V8Ti [I4/mmm] | r2SCAN meta-GGA | σ_abs/V for a small spherical nanoparticle in water at λ = 400–700 nm 11 μm²/μm³ | σ_abs/V for a small spherical nanoparticle in water at λ = 700–1350 nm 4.6 μm²/μm³
Au2Pd2Sr3Si4 [Immm] | r2SCAN meta-GGA | σ_abs/V for a small spherical nanoparticle in water at λ = 400–700 nm 28 μm²/μm³ | σ_abs/V for a small spherical nanoparticle in water at λ = 700–1350 nm 9.6 μm²/μm³
PdNiFe2N [P4/mmm] | r2SCAN meta-GGA | σ_abs/V for a small spherical nanoparticle in water at λ = 400–700 nm 16 μm²/μm³ | σ_abs/V for a small spherical nanoparticle in water at λ = 700–1350 nm 5.3 μm²/μm³
Au4Mg2YLa [R-3m] | r2SCAN meta-GGA | σ_abs/V for a small spherical nanoparticle in water at λ = 400–700 nm 29 μm²/μm³ | σ_abs/V for a small spherical nanoparticle in water at λ = 700–1350 nm 4.8 μm²/μm³
AlRh6V [P4/mmm] | r2SCAN meta-GGA | σ_abs/V for a small spherical nanoparticle in water at λ = 400–700 nm 7.3 μm²/μm³ | σ_abs/V for a small spherical nanoparticle in water at λ = 700–1350 nm 2.0 μm²/μm³
Ca2AuZn4Ga3 [P-4m2] | r2SCAN meta-GGA | σ_abs/V for a small spherical nanoparticle in water at λ = 400–700 nm 20 μm²/μm³ | σ_abs/V for a small spherical nanoparticle in water at λ = 700–1350 nm 4.9 μm²/μm³
ZnPt4Ca2Ge3 [P-4m2] | r2SCAN meta-GGA | σ_abs/V for a small spherical nanoparticle in water at λ = 400–700 nm 26 μm²/μm³ | σ_abs/V for a small spherical nanoparticle in water at λ = 700–1350 nm 6.1 μm²/μm³
AlZnCu2 [P4/mmm] | r2SCAN meta-GGA | σ_abs/V for a small spherical nanoparticle in water at λ = 400–700 nm 11 μm²/μm³ | σ_abs/V for a small spherical nanoparticle in water at λ = 700–1350 nm 6.9 μm²/μm³
IrSc2Ge2 [P4/mbm] | r2SCAN meta-GGA | σ_abs/V for a small spherical nanoparticle in water at λ = 400–700 nm 11 μm²/μm³ | σ_abs/V for a small spherical nanoparticle in water at λ = 700–1350 nm 6.1 μm²/μm³
Au2MnAl [Fm-3m] | r2SCAN meta-GGA | σ_abs/V for a small spherical nanoparticle in water at λ = 400–700 nm 23 μm²/μm³ | σ_abs/V for a small spherical nanoparticle in water at λ = 700–1350 nm 3.4 μm²/μm³
Ti4C2Se [Cmcm] | r2SCAN meta-GGA | σ_abs/V for a small spherical nanoparticle in water at λ = 400–700 nm 16 μm²/μm³ | σ_abs/V for a small spherical nanoparticle in water at λ = 700–1350 nm 5.9 μm²/μm³
In2ScLa [P4/mmm] | r2SCAN meta-GGA | σ_abs/V for a small spherical nanoparticle in water at λ = 400–700 nm 18 μm²/μm³ | σ_abs/V for a small spherical nanoparticle in water at λ = 700–1350 nm 4.6 μm²/μm³
AlPdIrMn [I-4m2] | r2SCAN meta-GGA | σ_abs/V for a small spherical nanoparticle in water at λ = 400–700 nm 13 μm²/μm³ | σ_abs/V for a small spherical nanoparticle in water at λ = 700–1350 nm 3.3 μm²/μm³
In3SbS2 [Pmn21] | r2SCAN+rVV10 | σ_abs/V for a small spherical nanoparticle in water at λ = 400–700 nm 16 μm²/μm³ | σ_abs/V for a small spherical nanoparticle in water at λ = 700–1350 nm 10 μm²/μm³
Sr5Au3 [I4/mcm] | r2SCAN meta-GGA | σ_abs/V for a small spherical nanoparticle in water at λ = 400–700 nm 60 μm²/μm³ | σ_abs/V for a small spherical nanoparticle in water at λ = 700–1350 nm 5.5 μm²/μm³
CoMnB2 [Pmc21] | r2SCAN meta-GGA | σ_abs/V for a small spherical nanoparticle in water at λ = 400–700 nm 16 μm²/μm³ | σ_abs/V for a small spherical nanoparticle in water at λ = 700–1350 nm 3.8 μm²/μm³
GaCaBa [P4/nmm] | r2SCAN meta-GGA | σ_abs/V for a small spherical nanoparticle in water at λ = 400–700 nm 22 μm²/μm³ | σ_abs/V for a small spherical nanoparticle in water at λ = 700–1350 nm 6.4 μm²/μm³
Pd2AcSr [Amm2] | r2SCAN meta-GGA | σ_abs/V for a small spherical nanoparticle in water at λ = 400–700 nm 20 μm²/μm³ | σ_abs/V for a small spherical nanoparticle in water at λ = 700–1350 nm 8.1 μm²/μm³
InAu12Mg3 [P4/mmm] | r2SCAN meta-GGA | σ_abs/V for a small spherical nanoparticle in water at λ = 400–700 nm 24 μm²/μm³ | σ_abs/V for a small spherical nanoparticle in water at λ = 700–1350 nm 1.8 μm²/μm³
Sn3Cd3Th2 [Pmmm] | r2SCAN meta-GGA | σ_abs/V for a small spherical nanoparticle in water at λ = 400–700 nm 20 μm²/μm³ | σ_abs/V for a small spherical nanoparticle in water at λ = 700–1350 nm 4.2 μm²/μm³
Sc2PtAl [Pmm2] | r2SCAN meta-GGA | σ_abs/V for a small spherical nanoparticle in water at λ = 400–700 nm 17 μm²/μm³ | σ_abs/V for a small spherical nanoparticle in water at λ = 700–1350 nm 6.9 μm²/μm³
Au3Pd3Zr2 [R32] | r2SCAN meta-GGA | σ_abs/V for a small spherical nanoparticle in water at λ = 400–700 nm 11 μm²/μm³ | σ_abs/V for a small spherical nanoparticle in water at λ = 700–1350 nm 2.3 μm²/μm³
MgCu3Si2 [Immm] | r2SCAN meta-GGA | σ_abs/V for a small spherical nanoparticle in water at λ = 400–700 nm 16 μm²/μm³ | σ_abs/V for a small spherical nanoparticle in water at λ = 700–1350 nm 5.1 μm²/μm³
Ni3Si2 [Fdd2] | r2SCAN meta-GGA | σ_abs/V for a small spherical nanoparticle in water at λ = 400–700 nm 15 μm²/μm³ | σ_abs/V for a small spherical nanoparticle in water at λ = 700–1350 nm 4.4 μm²/μm³